First-principles data

Calculations on C14H10CdN12S2 (C2/c) with r2SCAN+rVV10 yield a mean Bader charge (Cd) of 1.28 e, a mean Bader charge (C) of 0.78 e, a mean Bader charge (N) of -1.15 e, a mean Bader charge (H) of 0.13 e and a mean Bader charge (S) of 0.17 e. Calculations on TiC on top of 6H-SiC(000-1) with r2SCAN with HSE06 band edges (remark: this method failed its lab check) yield an electron barrier of 0.23 eV and a hole barrier of 2.68 eV.